- CuZn2BS4 (#82): HSEsol volume of the conventional unit cell (Z = 2) 262.8 Å³
- Pb2SnHfO6 (P4/mmm): GGA-PBE volume of the conventional unit cell (10 atoms) 141.9 Å³